Crystal & Symmetry & Theory & Result \\
\hline
Al1 Cl6 Cs2 Na1 & Fm$\bar{3}$m & PET-MAD-S 1.6 (machine-learned potential) & volume of the conventional unit cell 1090 Å³; number of formula units Z 4 \\
YMgCd$_2$ & Fm$\bar{3}$m & r2SCAN & unit-cell volume 368.2 Å³; number of atoms in the cell 16 \\
TaVO$_5$ & Pnma & r2SCAN & conventional cell volume 460.3 Å³; number of atoms in the cell 28 \\
LiBS2 & I-42d & vdW-DF2 & cell volume V (Z = 4) 246.5 Å³ \\